Q: What does LDA give for zircon-type lutetium orthophosphate?
A: The hole eff. mass (directional harmonic avg.) is 2.926 m₀.

Measurements on unstrained SiC (6H, P63mc) find a hole mass of 1 m_e.
Q: What does PBE give for wurtzite carborundum (+1.5% shear, axes [0001] and [11-20])?
A: The hole eff. mass (directional harmonic avg.) is 0.697 m₀, the elastic strain energy is 1.117 meV atom⁻¹ and the τ is 2.272 GPa.

Task: estimate the r²SCAN result for T2-MgAl2C2 (P = 2 GPa).
Answer: hole eff. mass (directional harmonic avg.) 0.603 m₀

In the lab, unstrained CdTe (zincblende, F-43m) shows a hole mass of 0.66 m_e (77 K).
Task: estimate the PW91 result for zinc-blende CdTe in F-43m (+3.6% biaxial strain in the (001) plane, other dimensions held).
Answer: hole eff. mass (directional harmonic avg.) 0.111 m₀